Calculated properties

r2SCAN run on cubic NiCuBe2 (Fm-3m) finished: volume of the unit cell (16 atoms) = 145.9 Å³, volume per atom = 9.120 Å³
r2SCAN run on orthorhombic NiRh2 (Immm) finished: volume of the unit cell (Z = 2) = 77.10 Å³, volume per atom = 12.85 Å³
r2SCAN run on orthorhombic V3CrB6 (Amm2) finished: volume of the unit cell = 161.6 Å³, number of atoms in the cell = 20, volume per atom = 8.080 Å³
r2SCAN run on monoclinic Pd2AlGe (P2_1/c) finished: volume of the unit cell = 251.2 Å³, number of atoms in the cell = 16, volume per atom = 15.70 Å³
r2SCAN+U run on monoclinic BaMnV2O8 (C2/c) finished: volume of the unit cell = 703.7 Å³, number of formula units Z = 4
LDA run on Na3AlP2 (Ibam) finished: volume of the unit cell = 510.6 Å³, number of formula units Z = 4
MACE-MPA-0+D3(BJ) (machine-learned potential) run on CsI2 (C2/m) finished: volume of the unit cell = 644.3 Å³, number of atoms in the cell = 12
SevenNet-l3i5 (machine-learned potential) run on α-LiGaO2 finished: volume of the unit cell (hexagonal axes, 12 atoms) = 110.3 Å³
PET-MAD-S 1.6 (machine-learned potential) run on tetragonal Ag3Cu2 (P4mm) finished: volume of the unit cell (Z = 2) = 150.0 Å³
PET-MAD-S 1.6 (machine-learned potential) run on Ag2ZnSnS4 (I-4) finished: volume of the unit cell = 368.4 Å³, number of formula units Z = 2, volume per atom = 23.02 Å³
PBEsol run on orthorhombic PbVO2(SeO3)F (Pbca) finished: volume of the unit cell (72 atoms) = 1029 Å³, volume per atom = 14.29 Å³
PET-OMat-S (machine-learned potential) run on orthorhombic Nb3W3Zn4 (Amm2) finished: volume of the unit cell = 317.5 Å³, number of formula units Z = 2, volume per atom = 15.88 Å³
r2SCAN run on zinc-blende InP finished: volume of the unit cell (Z = 4) = 205.8 Å³
N12 run on cubic AgTi7 (Fm-3m) finished: volume of the unit cell = 535.5 Å³, number of atoms in the cell = 32
r2SCAN+SOC run on LaRuNi (Imma) finished: volume of the unit cell = 210.5 Å³, number of formula units Z = 4
PBEsol run on AgYF4 (P4/mmm) finished: volume of the unit cell = 83.79 Å³, number of formula units Z = 1